DFT results

1. TaP (space group No. 187), spin-orbit: if heavy: the Boltzmann equation for a metal (on r2SCAN's electron-phonon coupling, with PBEsol's spin-orbit correction) phonon-limited resistivity at 300 K in r2SCAN, with any correction for spin-orbit coupling 29.28 μΩ cm, phonon-limited resistivity at 300 K along the best direction in r2SCAN, with any correction for spin-orbit coupling 17.90 μΩ cm, ratio of the highest to the lowest resistivity by direction in r2SCAN, with any correction for spin-orbit coupling 2.40, mean free path of electrons at 300 K in r2SCAN, with any correction for spin-orbit coupling 24.7 nm, Drude lifetime of the electrons at 300 K in r2SCAN, with any correction for spin-orbit coupling 57.0 fs